When tetragonal Ge₂Nb in I4/mmm is calculated with PET-OMAD-S (machine-learned potential), the entropy at 298.15 K is 96.12 J/(mol K).

We ran r2SCAN, harmonic, at constant volume on Hf2ZrN4 in Cmcm and found that its harmonic heat capacity at 298 K by r2SCAN is 132.3 J/(mol K).